Crystal  Symmetry  Functional  Result
C₁₃H₁₂S₂  P2₁2₁2, #18  r2SCAN+rVV10  modulus of elasticity in shear 4.6 GPa; Young's modulus 12.3 GPa; Poisson ratio 0.32; volumetric mass density 1.45 g/cm^3; bulk modulus (K) 11.6 GPa; elastic anisotropy (universal index) 2.9
La₄FeOS₆  P6₃mc, #186  r2SCAN meta-GGA  hole effective mass along the c axis 11 m_0